- CdZnTe2 (space group R3m), holes: HSE06+SOC thermoelectric power at 300 K and a carrier density of 1e+18 cm⁻³ 378 μV/K, thermoelectric power at 300 K and a carrier density of 1e+19 cm⁻³ 201 μV/K, thermoelectric power at 300 K and a carrier density of 1e+20 cm⁻³ 98 μV/K, thermoelectric power at 300 K and a carrier density of 1e+21 cm⁻³ 27 μV/K
- ZnAu2O4 (space group I4_1/a), mobile holes (h⁺): r2SCAN+SOC thermoelectric power at 300 K and a carrier density of 1e+18 cm⁻³ 707 μV/K, thermoelectric power at 300 K and a carrier density of 1e+19 cm⁻³ 508 μV/K, thermoelectric power at 300 K and a carrier density of 1e+20 cm⁻³ 311 μV/K, thermoelectric power at 300 K and a carrier density of 1e+21 cm⁻³ 121 μV/K
- BiSbTe3 (space group R3m), holes: HSE06+SOC thermoelectric power at 300 K and a carrier density of 1e+18 cm⁻³ 109 μV/K, thermoelectric power at 300 K and a carrier density of 1e+19 cm⁻³ 190 μV/K, thermoelectric power at 300 K and a carrier density of 1e+20 cm⁻³ 110 μV/K, thermoelectric power at 300 K and a carrier density of 1e+21 cm⁻³ 29 μV/K
- CrB-type VB (space group Cmcm), holes: r2SCAN+SOC (remark: The undoped crystal's own electrons and holes change the coefficient by 10 μV/K or more up to 10²¹ per cm³ at 300 K, up to 10²¹ at 600 K and up to 10²¹ at 900 K, and the second set's often at heavier doping and lower temperature too. Those values, of which some even have their sign reversed, hang on the overlap, and on giving electrons and holes the same relaxation time. r2SCAN can close a real gap. HSE06 gives these bands no gap) thermoelectric power at 300 K and a carrier density of 1e+18 cm⁻³ -19 μV/K, thermoelectric power at 300 K and a carrier density of 1e+19 cm⁻³ -19 μV/K, thermoelectric power at 300 K and a carrier density of 1e+20 cm⁻³ -19 μV/K, thermoelectric power at 300 K and a carrier density of 1e+21 cm⁻³ -21 μV/K
- MgSnN2 (space group I-42d), mobile holes (h⁺): r2SCAN+SOC thermoelectric power at 300 K and a carrier density of 1e+18 cm⁻³ 693 μV/K, thermoelectric power at 300 K and a carrier density of 1e+19 cm⁻³ 495 μV/K, thermoelectric power at 300 K and a carrier density of 1e+20 cm⁻³ 299 μV/K, thermoelectric power at 300 K and a carrier density of 1e+21 cm⁻³ 122 μV/K
- AuInSnS3 (space group Cmcm), electrons in the conduction band: r2SCAN+SOC (remark: The undoped crystal's own electrons and holes change the coefficient by 10 μV/K or more up to 10¹⁸ per cm³ at 900 K, and the second set's often at heavier doping and lower temperature too. Those values hang on the gap, and on giving electrons and holes the same relaxation time. r2SCAN usually makes a gap too narrow. HSE06 gives these bands a gap of 1.26 eV) thermoelectric power at 300 K and a carrier density of 1e+18 cm⁻³ -534 μV/K, thermoelectric power at 300 K and a carrier density of 1e+19 cm⁻³ -338 μV/K, thermoelectric power at 300 K and a carrier density of 1e+20 cm⁻³ -156 μV/K, thermoelectric power at 300 K and a carrier density of 1e+21 cm⁻³ -40 μV/K
- BaZnP2O7 (space group P-1), electrons in the conduction band: HSE06+SOC thermoelectric power at 300 K and a carrier density of 1e+18 cm⁻³ -410 μV/K, thermoelectric power at 300 K and a carrier density of 1e+19 cm⁻³ -219 μV/K, thermoelectric power at 300 K and a carrier density of 1e+20 cm⁻³ -72 μV/K
- SrCd2As2 (space group P-3m1), electrons: HSE06+SOC thermoelectric power at 300 K and a carrier density of 1e+18 cm⁻³ -191 μV/K, thermoelectric power at 300 K and a carrier density of 1e+19 cm⁻³ -77 μV/K, thermoelectric power at 300 K and a carrier density of 1e+20 cm⁻³ -45 μV/K